DFT results

monoclinic CaVI₄ [#10] by PET-OMat-S+D3(BJ) (machine-learned potential) → enthalpy of formation -1.31 eV/atom
pyrargyrite silver orthothioantimonite [#161] by r2SCAN + spin-orbit coupling (remark: The undoped crystal's own electrons and holes change the coefficient by 10 μV/K or more up to 10¹⁸ per cm³ at 900 K, and the second set's often at heavier doping and lower temperature too. Those values hang on the gap, and on giving electrons and holes the same relaxation time. r2SCAN usually makes a gap too narrow. HSE06 gives these bands a gap of 1.44 eV) → intrinsic electrical conductivity in the a direction divided by the relaxation time at 600 K 0.00062 ×10¹⁸ per Ω m s, intrinsic electrical conductivity in the a direction divided by the relaxation time at 900 K 0.024 ×10¹⁸ per Ω m s, ratio of c-axis electrical conductivity to relaxation time at 600 K without doping 0.00050 ×10¹⁸ per Ω m s, ratio of c-axis electrical conductivity to relaxation time at 900 K without doping 0.020 ×10¹⁸ per Ω m s